DFT results

r2SCAN with HSE06 band edges gives substitutional vanadium on the Zn site in ordered ZnGeAs$_{1.5}$P$_{0.5}$ in C2, #5 (at the defect's most favorable μ limit) a formation energy with Fermi level in mid gap of 1.62 eV.
r2SCAN with HSE06 band edges predicts that substitutional Al on the Si site in HP2-SiS$_2$ (4e position (0.37, 0.13, 0.0), grown under conditions most conducive to this defect) (remark: further charges may be stable) has a formation energy with Fermi level in mid gap of 0.21 eV.